{"compound": "Sr3Fe2PtO9", "space_group": "P-3m1", "method": "r2SCAN+U", "absorptive part of the interband relative permittivity at 3 eV": 4.6, "absorptive part of the interband relative permittivity at 5 eV": 2.1}
{"compound": "intermetallic CaYZn2", "space_group": "Fm-3m", "method": "r²SCAN", "absorptive part of the interband relative permittivity at 3 eV": 12, "absorptive part of the interband relative permittivity at 5 eV": 5.6}
{"compound": "intermetallic CuZnGa3", "space_group": "C2/m", "method": "r²SCAN", "absorptive part of the interband relative permittivity at 3 eV": 10, "absorptive part of the interband relative permittivity at 5 eV": 3.3}
{"compound": "Sr2PtGaN (strontium platinum gallium nitride)", "space_group": "P2_1/m", "method": "r²SCAN", "absorptive part of the interband relative permittivity at 3 eV": 9.4, "absorptive part of the interband relative permittivity at 5 eV": 4.0}
{"compound": "Y3AuZn8", "space_group": "R3m", "method": "r²SCAN", "absorptive part of the interband relative permittivity at 0.5 eV": 107, "absorptive part of the interband relative permittivity at 0.75 eV": 72, "absorptive part of the interband relative permittivity at 1 eV": 59, "absorptive part of the interband relative permittivity at 1.25 eV": 41, "absorptive part of the interband relative permittivity at 1.5 eV": 27, "absorptive part of the interband relative permittivity at 2 eV": 21}
{"compound": "intermetallic NiAuSn4", "space_group": "P2_1/c", "method": "r²SCAN", "absorptive part of the interband relative permittivity at 0.5 eV": 90, "absorptive part of the interband relative permittivity at 0.75 eV": 85, "absorptive part of the interband relative permittivity at 1 eV": 63, "absorptive part of the interband relative permittivity at 1.25 eV": 48, "absorptive part of the interband relative permittivity at 1.5 eV": 41, "absorptive part of the interband relative permittivity at 2 eV": 31}
{"compound": "ordered Ba0.5Ca0.5Zn", "space_group": "Amm2", "method": "r²SCAN", "absorptive part of the interband relative permittivity at 3 eV": 5.4, "absorptive part of the interband relative permittivity at 5 eV": 2.9}
{"compound": "intermetallic Sr2MgPt2Sn3", "space_group": "Cm", "method": "r²SCAN", "absorptive part of the interband relative permittivity at 0.5 eV": 47, "absorptive part of the interband relative permittivity at 0.75 eV": 43, "absorptive part of the interband relative permittivity at 1 eV": 30, "absorptive part of the interband relative permittivity at 1.25 eV": 19, "absorptive part of the interband relative permittivity at 1.5 eV": 19, "absorptive part of the interband relative permittivity at 2 eV": 15}